Calculated properties

| Formula | Symmetry | Method | Remark | Result |
|---|---|---|---|---|
| YAl<sub>2</sub>Si<sub>2</sub> | P-3m1 | r2SCAN meta-GGA | - | vibrational free energy (50 K) 45 meV/atom; vibrational free energy (100 K) 43 meV/atom; vibrational free energy (200 K) 31 meV/atom; vibrational free energy (298 K) 9 meV/atom; vibrational free energy (600 K) -98 meV/atom; vibrational free energy (1000 K) -298 meV/atom |
| HfMnZn2 | P3m1 | r2SCAN meta-GGA | the magnetic order is undecided | net moment 0.14 μB per atom |